Simulation summary

1. MgPt₂Al in Fm3̄m, No. 225: r²SCAN formation energy -1.0 eV/atom
2. Cs2PtC2 in P-3m1, C vacancy, in the growth that favours it most: r2SCAN with HSE06 band edges formation energy with Fermi level in mid gap 2.73 eV
3. CsO4I in I41/amd: PBEsol mean electronic relative permittivity 2.674, long-wavelength refractive index (mean over directions) 1.635, birefringence (extraordinary less ordinary index) 0.001
4. Zr2S2SeTe in P3m1, +1.5% biaxial strain in the (0001) plane: LDA lowest optical phonon at the zone centre (negative if imaginary) 30.00 cm⁻¹
5. Si (111)/Y₃Si₅ interface, with interfacial Hf: r²SCAN interface energy -0.0689 J/m²
6. CeHICl in P-3m1: r2SCAN+rVV10 cohesive energy 4.10 eV/atom, density 4.96 g/cm³, formation energy with spin-orbit coupling -1.700 eV/atom
7. C30H26N12S2 in P-1: r2SCAN+rVV10 field gradient Vzz (S) 21.2 ×10²¹ V/m², field gradient's asymmetry (S) 0.48, quadrupole coupling size (S) 35.6 MHz, highest NQR line (S) 18.5 MHz
8. VW₄Cr₅ in P4/mmm, No. 123: r²SCAN mean Bader charge (V) 0.60 e, mean Bader charge (W) -0.30 e, mean Bader charge (Cr) 0.12 e
9. Rb₅NbS₄Cl₂ in Amm2, No. 38: r2SCAN+rVV10 quadrupole coupling size (Cl) 3.49 MHz, highest NQR line (Cl) 1.75 MHz
10. TlHSO₄ in P2₁/c, No. 14: r2SCAN+rVV10 field gradient Vzz (Tl) -2.89 ×10²¹ V/m², field gradient's asymmetry (Tl) 0.17, field gradient Vzz (H) 2.26 ×10²¹ V/m², field gradient's asymmetry (H) 0.20, quadrupole coupling size (H) 0.156 MHz, highest NQR line (H) 0.125 MHz
11. rock-salt BaSe in Fm-3m, Ba migration by the interstitial mechanism, charge: 2, path: the easiest: HSE06 on a learned potential's paths migration barrier 0.88 eV
12. CrVO4-type indium phosphate in Cmcm, No. 63, hydrogen interstitial defect (Hᵢ): r2SCAN with HSE06 band edges (remark: further charges may be stable) transition level above valence band (+1/0) 4.02 eV, transition level below conduction band (+1/0) 0.44 eV